First-principles data

CaNi4B (P6/mmm)
functional: PBE
total magnetic moment: 0.00 μB/formula unit

CuVO3 (C2/c)
functional: HSE06
magnetic moment: 0.00 μB/formula unit

CoPt2Cu4 (P1)
functional: r²SCAN
remark: another spin order may be lower
total magnetic moment: 2.24 μB per formula unit

tetragonal silver indium selenide
functional: r2SCAN+rVV10
total magnetic moment per formula unit: 0.00 μB

LiCaAs (P63/mmc)
functional: r2SCAN+rVV10
magnetic moment: 0.00 μB/formula unit

Y2Co2O3S3 (P-4m2)
functional: PBE
remark: another spin order may be lower
magnetic moment: 1.40 μB per formula unit

MoMnRuZn (F-43m)
functional: PBEsol
remark: another spin order may be lower
net moment: 0.90 μB per formula unit

TiMoHf2 (Fm-3m)
functional: revPBE
net moment per formula unit: 0.00 μB

Na7GaCr10O20 (R3m)
functional: r2SCAN+U
magnetic moment: 0.00 μB per formula unit

Mg5MnS6 (C2/m)
functional: r²SCAN
total magnetic moment: 0.00 μB/formula unit

FePtO3 (R-3)
functional: MS-PBEl
remark: not the ground state
magnetic moment per formula unit: 0.00 μB

NaSrCu2P2 (P-6m2)
functional: r²SCAN
net magnetic moment: 0.00 μB/formula unit

K5Zr8W44Bi8 (P4/mmm)
functional: r2SCAN+rVV10
remark: the magnetic order is undecided
total magnetic moment per formula unit: 0.72 μB

ZnBeSi2N4 (P21)
functional: HSE06
net magnetic moment per formula unit: 0.00 μB

LiBO2 (lithium metaborate) (C222)
functional: HSE06
total magnetic moment: 0.00 μB/formula unit

Fe2MnAl (I4/mmm)
functional: r²SCAN
net moment per formula unit: 0.00 μB